Calculated properties

DFT-LDA predicts that 2H-tin disulfide (ε_biax = +1.5% in the (0001) plane) has a theoretical smallest direct gap of 1.195 eV. Experiment gives unstrained SnS2 (CdI2 type, P-3m1) a smallest direct gap of 2.88 eV (single crystal, forbidden direct transitions, optical absorption).